DFT results

* Ti6Ge (C2/c): r2SCAN conventional cell volume (Z = 16) 1891 Å³
* skippenite (Bi2TeSe2) (R-3m): vdW-DF-cx volume of the conventional unit cell (hexagonal axes, Z = 3) 451.8 Å³, volume per atom 30.12 Å³
* rock salt aluminium phosphide: PET-OMat-S (machine-learned potential) unit cell volume (8 atoms) 129.7 Å³
* PdPtSbAs (P3m1): PBE unit cell volume 79.00 Å³, number of atoms in the cell 4, volume per atom 19.75 Å³
* Y2InN3 (I4/mmm): PBE unit cell volume 170.3 Å³, number of formula units Z 2
* BAl3P3As (P3m1): SevenNet-l3i5 (machine-learned potential) cell volume 153.9 Å³, number of atoms in the cell 8
* Na2PbSnCl6 (R3): HSE06 cell volume (hexagonal axes, 30 atoms) 885.3 Å³
* Li2NbBiO6 (R3): MACE-MPA-0 (machine-learned potential) volume of the unit cell (hexagonal axes, 30 atoms) 373.3 Å³
* Ni4B3N3 (P3m1): r2SCAN volume of the unit cell 157.6 Å³, number of atoms in the cell 20
* delta-AuSn (P6_3/mmc): PBEsol unit cell volume (Z = 2) 90.11 Å³
* CuV2S4 (F-43m): r2SCAN cell volume V 954.2 Å³, number of formula units Z 8, volume per atom 17.04 Å³
* Sr2Ni5Si4 (C2/m): r2SCAN conventional cell volume (22 atoms) 370.0 Å³
* InAl3N4 (Cm): r2SCAN cell volume V (16 atoms) 185.9 Å³
* Sc4SbS3 (P63/mmc): r2SCAN unit-cell volume 309.8 Å³, number of atoms in the cell 16, volume per atom 19.36 Å³
* Ti2ZnSn (P4/mmm): r2SCAN volume of the unit cell 68.18 Å³, number of formula units Z 1
* KBaSiTe3 (C2/m): r2SCAN volume of the unit cell (24 atoms) 1004 Å³, volume per atom 41.85 Å³
* SrCo3Si2 (P6/mmm): r2SCAN unit-cell volume 85.74 Å³, number of atoms in the cell 6
* CeIr (P6_3/mmc): PBEsol unit-cell volume 89.64 Å³, number of formula units Z 2
* Si3As4 (P63/m): PW91 cell volume V (14 atoms) 357.2 Å³
* InGa4N3As2 (R3m): PBEsol volume of the unit cell (hexagonal axes) 490.7 Å³, number of formula units Z 3
* Cs2CaHfO4 (I-4): r2SCAN unit-cell volume (Z = 2) 359.7 Å³
* Sr2LaMn2O7 (I4/mmm): r2SCAN+U unit cell volume 300.5 Å³, number of atoms in the cell 24
* Ni7PdSi8 (P-1): PBEsol cell volume V (Z = 2) 389.4 Å³
* BaLaPuO6 (P-31c): r2SCAN+U conventional cell volume (Z = 2) 329.6 Å³
* TmTcN2 (Pnma): r2SCAN unit cell volume 181.0 Å³, number of atoms in the cell 16
* Hf2PdN (P63/mmc): PET-MAD-S 1.6 (machine-learned potential) cell volume 121.2 Å³, number of atoms in the cell 8
* Hf5Bi4 (I4/m): LDA volume of the conventional unit cell (Z = 2) 441.2 Å³
* InGa2P2As (Imm2): PET-MAD-S 1.6 (machine-learned potential) volume of the conventional unit cell 273.7 Å³, number of formula units Z 2, volume per atom 22.81 Å³
* PtNi3Pb2Si2 (Pm): SevenNet-l3i5 (machine-learned potential) volume of the conventional unit cell 133.0 Å³, number of formula units Z 1, volume per atom 16.62 Å³
* BaSrBi4O8 (Cm): MACE-MPA-0+D3(BJ) (machine-learned potential) cell volume (28 atoms) 534.2 Å³, volume per atom 19.08 Å³
* Sc2Al (P6_3/mmc): r2SCAN conventional cell volume 127.7 Å³, number of formula units Z 2
* Mg3AuN (Pm-3m): HSE06 unit cell volume 76.54 Å³, number of atoms in the cell 5